Computed values

rigid-ion Morse (force field) gives BaSrCa₂Ti₄O₁₂ in No. 139 a cell volume of 477.1 Å³ and a number of formula units Z of 2.
PET-OMAD-S (machine-learned potential) gives LiInSe₂ in No. 33 a cell volume of 414.2 Å³, a number of formula units Z of 4 and a volume per atom of 25.89 Å³.
DFT (r2SCAN) gives Cu₄Si in No. 87 a cell volume of 115.3 Å³ and a number of atoms in the cell of 10.
r2SCAN+U predicts that AgMo₃O₁₀ in No. 13 has a cell volume of 384.2 Å³ and a number of atoms in the cell of 28.